We ran SOGGA on a neutral Sn vacancy defect (10-fold site) in Sn3In8Sr3 in C2/m (supercell size: 28 atoms) and found that its density of states within about 0.4 eV of the Fermi level is 0.416 states/eV per atom.
When Ni substituting for Pt in Ra2ScPtO6 in Fm-3m (1 in 4) is calculated with LDA, the density of states within about 0.4 eV of the Fermi level is 0.621 states/eV per atom, the net spin moment of the cell is 0.005 μB and the largest spin moment on one atom is 0.001 μB.
When Cu3FeC6N6 in P-31m is calculated with WC, the density of states within about 0.4 eV of the Fermi level is 0.467 states/eV per atom, the spin polarisation near the Fermi level is -35.78 % and the largest spin moment on one atom is 0.494 μB.
When W2Al2O7 in C2/m (at a pressure of 5 GPa) is calculated with OFR2, the density of states within about 0.4 eV of the Fermi level is 0.229 states/eV per atom.
We ran LDA on Si3Te4 in C2/m and found that its density of states within about 0.4 eV of the Fermi level is 0.343 states/eV per atom.
When Nb9TaC5 in P3m1 is calculated with r2SCAN, the density of states within about 0.4 eV of the Fermi level is 0.383 states/eV per atom.
We ran vdW-DF on a neutral Ga vacancy in MgV2Ga4 in I4/mmm (28-atom cell) and found that its density of states within about 0.4 eV of the Fermi level is 0.619 states/eV per atom.
When Sn3Si5C8 in P3m1 is calculated with LDA, the density of states within about 0.4 eV of the Fermi level is 0.198 states/eV per atom.